DFT results

With r2SCAN meta-GGA, we obtain for SrMg2Au4Zn (space group R-3m) a D(EF) with spin-orbit interaction of 0.31 per eV per atom.
Calculations on C9H11ClCu2O10 (space group Cmcm) with r²SCAN+rVV10 yield an E_form of -0.7 eV atom⁻¹.
With r2SCAN meta-GGA, we obtain for cesium potassium silver antimonide (CsKAgSb) (space group P21/m) (-2.4% (001) biaxial strain) a cell volume per atom of 37 Å³ per atom.
With r²SCAN+D3(BJ), we obtain for Ca2MgAsSb (space group Cmc21) a cell volume per atom of 27 Å³ per atom.
Calculations on silver zinc phosphate (AgZnPO4) (space group P21/c) (calculated at 300 K) with r2SCAN meta-GGA yield a phonon frequency below which 50% of the heat is carried for a grain size of 100 nm of 38 cm⁻¹ and a phonon frequency below which 90% of the heat is carried for a grain size of 100 nm of 161 cm⁻¹.
Calculations on intermetallic V6CoAu (space group Pm-3) with r2SCAN meta-GGA (remark: metallic, and in good metals electrons carry most of the heat) yield a B/G of 1.84, a P-wave velocity VP of 5.90 km/s, a transverse wave speed cT of 3.31 km/s, an average sound speed v_avg of 3.69 km/s, a Debye temperature θD of 462 K and an amorphous limit of the lattice thermal conductivity of 1.2 W/m-K.
Calculations on Hf3Rh4Ge2Si2 (space group Immm) with r2SCAN meta-GGA yield a C11 of 281 GPa, a C12 of 152 GPa, a C13 of 141 GPa, a C22 of 328 GPa, a C23 of 118 GPa and a C33 of 348 GPa.
With r²SCAN+U, we obtain for strontium nickel platinum oxide (Sr2NiPtO6) (space group Cm) a d ln μ/d ln V of the magnetic moment μ of 0.38 and a bulk modulus of 145 GPa.
With r²SCAN+rVV10 with HSE06 band edges, we obtain for Nb(110)/LaScO3(001) an n-SBH of 1.81 eV.
With r2SCAN meta-GGA, we obtain for orthorhombic zinc monoantimonide (space group Pbca) (calculated at 300 K) a phonon frequency below which 50% of the heat is carried of 28 cm⁻¹ and a phonon frequency below which 90% of the heat is carried of 52 cm⁻¹.
Calculations on lanthanum chromium borate (LaCr3(BO3)4) (space group R32) with derived from displacements and Berry phases for the dielectric response (r²SCAN+U) yield a mean polar phonon frequency of 61 cm⁻¹.
With r²SCAN with hybrid band edges, we obtain for amorphous AlInO3 on GaN (remark: a learned potential made the glass) a valence band offset (hole barrier) of 1.51 eV.
With r2SCAN meta-GGA, we obtain for intermetallic CrCo4Ni (space group P4/mmm) a modulus of rigidity of 99.6 GPa, a tensile modulus of 259 GPa, a Poisson's ratio of 0.30, a crystal density of 8.88 g/cc, a bulk modulus of 216 GPa and a universal anisotropy factor AU of 2.0.
With HSE06 hybrid DFT, we obtain for Mo2O2(PO4)(P2O7) (space group P21/c) a theoretical Eg of 1.0 eV.
With TASK, we obtain for Sr3SnCl8 (space group Pm) a theoretical Eg of 4.7 eV.
Calculations on a (11-20) slab of yttrium zirconium nickel antimonide (Y3Zr3NiSb2) (space group P-62m) (treated as non-magnetic) with DFT (PBEsol) yield an E_surf of 1.2 J m⁻².
Calculations on interstitial Ba (Ba_i) in barium titanium nitride (Ba4TiN4) (space group P-1) with r²SCAN with HSE06 band edges (remark: further charges may be stable) yield a ZPL energy for hole capture by the +1 charge state of 0.99 eV, a lattice reorganization energy λ (h⁺ capture, initial q = +1) of 0.40 eV, a mean phonon energy Eph for capture of a hole by the +1 charge state of 33 meV, a Huang–Rhys factor (lower bound) for hole capture in the +1 charge state of 12.2 and an Eem (radiative h⁺ capture, initial charge +1) of 0.59 eV.
With r²SCAN+rVV10, we obtain for the (2-1-16) surface of CuTaF6 (space group R-3) an E_surf of 0.3 J m⁻².
Calculations on rhodium copper silicide (Rh2CuSi) (space group Fm-3m) with r2SCAN meta-GGA yield a ρ(300 K) of 5 micro-ohm cm.
With HSE06 hybrid DFT, we obtain for InGeTe2 (space group R-3m) (+1% uniaxial strain along [1-100]) (remark: without LO-TO splitting) a maximum zone-center phonon frequency (no LO-TO splitting) of 149 cm⁻¹.
With DFT (PBEsol), we obtain for wolframite indium orthotantalate (-0.5% axial strain in the [010] direction) a lowest optical phonon frequency at Γ (imaginary shown as negative) of 105.3 cm⁻¹, an average high-frequency dielectric constant of 4.955 and a n∞ (orientational average) of 2.226.
With HSE06 hybrid DFT, we obtain for a (100) slab of potassium calcium bromide (K2CaBr4) (space group C2/m) (6.1 Å thick) a theoretical direct band gap of 5.266 eV.
Calculations on ordered Sr0.2Ca0.8O (space group C2/m) with SevenNet-0 (machine-learned potential) yield a cell volume per atom of 15 Å³ per atom.
With r2SCAN meta-GGA, we obtain for nickel zinc silicide (Ni3ZnSi5) (space group C2/c) an interband ε2 averaged over 800–2500 nm of 22.